## monoclinic In4 O8 Si1 (C2/m)
HSE results
unit-cell volume: 339.6 Å³
number of atoms in the cell: 26